Q: What does PBEsol+DMFT at 600 K with a fixed double counting, paramagnetic give for TiNbFe2 [Fm-3m] (double counting: fixed, bands: pbesol, kelvin: 600)?
A: The charge gap of the paramagnetic DMFT solution is 0.0 eV, the mass enhancement m*/m from DFT+DMFT is 1.71, the DMFT Sommerfeld coefficient Cel/T per formula unit is 22.4 mJ/(mol K²), the largest long-time local moment (z component, paramagnetic DMFT) is 0.52 Bohr magnetons and the maximum DMFT instantaneous local moment √⟨m_z²⟩ is 1.76 Bohr magnetons.

Task: estimate the PBEsol+DMFT at 600 K with a fixed double counting, paramagnetic result for V2Mn3Al [P-3m1] (double counting: fixed, bands: pbesol, kelvin: 600).
Answer: charge gap of the paramagnetic DMFT solution 0.0 eV, mass enhancement m*/m from DFT+DMFT 2.00, DMFT Sommerfeld coefficient Cel/T per formula unit 29.4 mJ/(mol K²), largest long-time local moment (z component, paramagnetic DMFT) 1.20 Bohr magnetons and maximum DMFT instantaneous local moment √⟨m_z²⟩ 2.36 Bohr magnetons

Q: What does r2SCAN+DMFT at 600 K with a fixed double counting, paramagnetic give for Mn2Ni2GeSi [Pmc21] (double counting: fixed, kelvin: 600)?
A: The charge gap of the paramagnetic DMFT solution is 0.0 eV, the largest long-time local moment (z component, paramagnetic DMFT) is 2.90 Bohr magnetons and the maximum DMFT instantaneous local moment √⟨m_z²⟩ is 3.21 Bohr magnetons.

Q: What does r2SCAN+DMFT at 600 K with a fixed double counting, paramagnetic give for ZrGa2-type TiAl2?
A: The charge gap of the paramagnetic DMFT solution is 0.0 eV, the mass enhancement m*/m from DFT+DMFT is 1.15, the DMFT Sommerfeld coefficient Cel/T per formula unit is 2.8 mJ/(mol K²), the maximum DMFT instantaneous local moment √⟨m_z²⟩ is 1.63 Bohr magnetons and the largest long-time local moment (z component, paramagnetic DMFT) is 0.05 Bohr magnetons.

Q: What does r2SCAN+DMFT at 600 K with a fixed double counting, paramagnetic give for V4AlSn [P4/mmm] (double counting: fixed, bands: r2scan, kelvin: 600)?
A: The charge gap of the paramagnetic DMFT solution is 0.0 eV, the mass enhancement m*/m from DFT+DMFT is 1.30, the DMFT Sommerfeld coefficient Cel/T per formula unit is 11.0 mJ/(mol K²), the largest long-time local moment (z component, paramagnetic DMFT) is 0.22 Bohr magnetons and the maximum DMFT instantaneous local moment √⟨m_z²⟩ is 1.90 Bohr magnetons.

Q: What does r2SCAN+DMFT at 600 K with a fixed double counting, paramagnetic give for TlNbSe2 [P-6m2] (double counting: fixed, bands: r2scan, kelvin: 600)?
A: The charge gap of the paramagnetic DMFT solution is 0.0 eV, the mass enhancement m*/m from DFT+DMFT is 1.12, the DMFT Sommerfeld coefficient Cel/T per formula unit is 5.5 mJ/(mol K²), the DMFT local moment m_loc on long timescales is 0.19 Bohr magnetons and the DMFT instantaneous local magnetic moment is 1.69 Bohr magnetons.

Q: What does PBEsol+DMFT at 600 K with a fixed double counting, paramagnetic give for Ti2NbC3 [P-3m1] (double counting: fixed, bands: pbesol, kelvin: 600)?
A: The charge gap of the paramagnetic DMFT solution is 0.0 eV, the mass enhancement m*/m from DFT+DMFT is 1.06, the DMFT Sommerfeld coefficient Cel/T per formula unit is 4.2 mJ/(mol K²), the DMFT local moment m_loc on long timescales is 0.08 Bohr magnetons and the DMFT instantaneous local magnetic moment is 1.644 Bohr magnetons.

Task: estimate the PBEsol+DMFT at 600 K with a fixed double counting, paramagnetic result for Cr3GeC [Cmcm] (double counting: fixed, bands: pbesol, kelvin: 600).
Answer: charge gap of the paramagnetic DMFT solution 0.0 eV, mass enhancement m*/m from DFT+DMFT 2.10, DMFT Sommerfeld coefficient Cel/T per formula unit 32.4 mJ/(mol K²), largest long-time local moment (z component, paramagnetic DMFT) 1.20 Bohr magnetons and maximum DMFT instantaneous local moment √⟨m_z²⟩ 2.32 Bohr magnetons

Task: estimate the PBEsol+DMFT at 600 K with a fixed double counting, paramagnetic result for 1T-VS2 (double counting: fixed, kelvin: 600).
Answer: charge gap of the paramagnetic DMFT solution 0.0 eV, mass enhancement m*/m from DFT+DMFT 1.50, DMFT Sommerfeld coefficient Cel/T per formula unit 10.5 mJ/(mol K²), largest long-time local moment (z component, paramagnetic DMFT) 0.50 Bohr magnetons and maximum DMFT instantaneous local moment √⟨m_z²⟩ 1.85 Bohr magnetons

Task: estimate the PBEsol+DMFT at 600 K with a fixed double counting, paramagnetic result for Zr4Ti3 [P63/m].
Answer: charge gap of the paramagnetic DMFT solution 0.0 eV, mass enhancement m*/m from DFT+DMFT 1.09, DMFT Sommerfeld coefficient Cel/T per formula unit 20.0 mJ/(mol K²), maximum DMFT instantaneous local moment √⟨m_z²⟩ 1.65 Bohr magnetons and largest long-time local moment (z component, paramagnetic DMFT) 0.15 Bohr magnetons

Q: What does r2SCAN+DMFT at 600 K with a fixed double counting, paramagnetic give for LaFeGa4Ge2 [P4/mmm] (double counting: fixed, bands: r2scan, kelvin: 600)?
A: The charge gap of the paramagnetic DMFT solution is 0.0 eV, the mass enhancement m*/m from DFT+DMFT is 1.34, the DMFT Sommerfeld coefficient Cel/T per formula unit is 13.8 mJ/(mol K²), the largest long-time local moment (z component, paramagnetic DMFT) is 0.59 Bohr magnetons and the maximum DMFT instantaneous local moment √⟨m_z²⟩ is 1.79 Bohr magnetons.

Q: What does r2SCAN+DMFT at 600 K with a fixed double counting, paramagnetic give for TiNbFe4 [P-3m1] (double counting: fixed, kelvin: 600)?
A: The charge gap of the paramagnetic DMFT solution is 0.0 eV.

Q: What does r2SCAN+DMFT at 600 K with J = 0.62 eV and a fixed double counting, paramagnetic give for Sm2CrCo3Si4 [P-4m2] (j: 0.62, double counting: fixed, bands: r2scan, kelvin: 600) (remark: 4f levels left out; 4f moments left out)?
A: The charge gap of the paramagnetic DMFT solution is 0.0 eV, the largest long-time local moment (z component, paramagnetic DMFT) is 1.61 Bohr magnetons and the maximum DMFT instantaneous local moment √⟨m_z²⟩ is 2.44 Bohr magnetons.

Q: What does PBEsol+DMFT at 600 K with J = 0.24 eV and a fixed double counting, paramagnetic give for CuNbTe2 [P21/m] (j: 0.24, double counting: fixed, bands: pbesol, kelvin: 600)?
A: The charge gap of the paramagnetic DMFT solution is 0.0 eV, the mass enhancement m*/m from DFT+DMFT is 1.07, the DMFT Sommerfeld coefficient Cel/T per formula unit is 3.7 mJ/(mol K²), the largest long-time local moment (z component, paramagnetic DMFT) is 0.06 Bohr magnetons and the maximum DMFT instantaneous local moment √⟨m_z²⟩ is 1.648 Bohr magnetons.

Task: estimate the PBEsol+DMFT at 600 K with a fixed double counting, paramagnetic result for Mn2AlSn3Si3 [Cmcm] (double counting: fixed, bands: pbesol, kelvin: 600).
Answer: charge gap of the paramagnetic DMFT solution 0.0 eV, mass enhancement m*/m from DFT+DMFT 1.15, DMFT Sommerfeld coefficient Cel/T per formula unit 10.5 mJ/(mol K²), DMFT local moment m_loc on long timescales 0.16 Bohr magnetons and maximum DMFT instantaneous local moment √⟨m_z²⟩ 1.75 Bohr magnetons

Q: What does PBEsol+DMFT at 600 K, paramagnetic give for double perovskite Ba2MnMoO6 (double counting: following, kelvin: 600)?
A: The charge gap of the paramagnetic DMFT solution is 1.5 eV, the largest long-time local moment (z component, paramagnetic DMFT) is 4.78 Bohr magnetons and the maximum DMFT instantaneous local moment √⟨m_z²⟩ is 4.81 Bohr magnetons.